r2SCAN+rVV10 gives PTeSe3 (P21/c) a Vzz(P) of -2.12 ×10²¹ V/m², a quadrupole asymmetry parameter for phosphorus of 0.66, a Vzz(Te) of -116 ×10²¹ V/m² and a quadrupole asymmetry parameter for tellurium of 0.19.
r2SCAN+rVV10 gives zirconium tin oxide (Zr2SnO5) (P4/mmm) a total magnetic moment per atom of 0.00 μB per atom.
DD-RSH-CAM predicts that a V_Sn center in SnB2O3F2 (P31m) (remark: further charges may be stable) has an E(1-/2-) - E_VBM of 0.99 eV and an E_CBM - E(1-/2-) of 6.19 eV.
r2SCAN with HSE06's shift predicts that melt-quenched amorphous Ge30Te36Se34 (at.%) (remark: a learned potential made the glass; this method failed a lab check: Tauc gap, between like materials) has a calculated Tauc bandgap Eg of 0.834 eV.
HSE predicts that SnVO(PO4) (P-1) has a max abs(m) in V atomic spheres of 1.53 Bohr magnetons.
r²SCAN gives Mg4Zn5 (I4/mmm) a cell volume per atom of 17.3 Å^3/atom.
r²SCAN gives the Mössbauer signal from 121Sb nuclei in Ca3SbBO3 (P63/mmc) an isomer shift at Sb nuclei (InSb standard) of 1.93 mm/s, a Sb quadrupole interaction eQV_zz of 1.80 mm/s, a Vzz(Sb) of -4.11 ×10²¹ V/m² and a quadrupole asymmetry parameter for antimony of 0.00.
r2SCAN + SOC gives holes in the valence band of β-Li3TaO4 (C2/c) a Seebeck coefficient (1e+18 cm⁻³ doping, 300 K) of 754 uV/K, a Seebeck coefficient (1e+19 cm⁻³ doping, 300 K) of 556 uV/K, a Seebeck coefficient (1e+20 cm⁻³ doping, 300 K) of 360 uV/K and a Seebeck coefficient (1e+21 cm⁻³ doping, 300 K) of 175 uV/K.
HSE06 + SOC predicts that In0.25Al0.75P/Al0.3125Ga0.6875As0.8125Sb0.1875 on GaAs(001) has a conduction band offset (Al0.3125Ga0.6875As0.8125Sb0.1875 relative to In0.25Al0.75P) of 0.395 eV, a valence band offset (In0.25Al0.75P relative to Al0.3125Ga0.6875As0.8125Sb0.1875) of -1.00 eV, a calculated band gap of In0.25Al0.75P of 2.05 eV and a calculated band gap of Al0.3125Ga0.6875As0.8125Sb0.1875 of 1.44 eV.
r²SCAN predicts that calcium indium germanide (Ca4In3Ge) (Pmm2) has a Vzz(Ge) of -6.12 ×10²¹ V/m², a quadrupole asymmetry parameter for germanium of 0.96, an absolute value of eQV_zz/h at the germanium nucleus of 29.0 MHz and a highest NQR transition frequency for Ge of 4.45 MHz.
r2SCAN+U predicts that ZnNiF4 (Cmmm) has a largest sphere-integrated spin magnetic moment of 1.75 Bohr magnetons.
HSE predicts that the (0 1 0) surface plane of Sr2Sc2(B2O5)(BO3)2 (P-1) (outermost layer O, subsurface SrO, from the bulk band edges) has an E_vac − E_CBM of 0.84 eV.